1. cubic trimagnesium dinitride (Mg3N2) (space group Ia-3, No. 206), temperature: 300, grain: 50: Boltzmann equation in PET-MAD, on a structure that the potential relaxed and DFT didn't mean lattice thermal conductivity in grains of 50 nm at 300 K by the Boltzmann equation in a learned potential 6.72 W/(m K)